DFT results

- Ba2Mg2Sb3 (C2/m), conduction electrons: r²SCAN+SOC (remark: The undoped crystal's own electrons and holes change the coefficient by 10 μV/K or more up to 10¹⁹ per cm³ at 600 K and up to 10¹⁹ at 900 K, and the second set's often at heavier doping and lower temperature too. Those values, of which some even have their sign reversed, hang on the gap, and on giving electrons and holes the same relaxation time. r2SCAN usually makes a gap too narrow. HSE06 gives these bands a gap of 0.68 eV) thermoelectric power at 900 K and a carrier density of 1e+18 cm⁻³ 24 μV/K, thermoelectric power at 900 K and a carrier density of 1e+19 cm⁻³ -142 μV/K, thermoelectric power at 900 K and a carrier density of 1e+20 cm⁻³ -210 μV/K, thermoelectric power at 900 K and a carrier density of 1e+21 cm⁻³ -64 μV/K
- BeS (P4_2/mnm), at T = 600 K: r²SCAN frequency ω at which the normalized cumulative κL reaches 50% 138 cm-1, frequency ω at which the normalized cumulative κL reaches 90% 257 cm-1
- FePtP (P4/nmm): r²SCAN ε′(633 nm) 5.8, dielectric loss factor ε″ at 633 nm wavelength 17
- Pt2GaCrO8 (Cmmm): r²SCAN elastic constant C11 566 GPa, elastic constant C12 48.6 GPa, elastic constant C13 131 GPa, elastic constant C22 405 GPa, elastic constant C23 192 GPa, elastic constant C33 509 GPa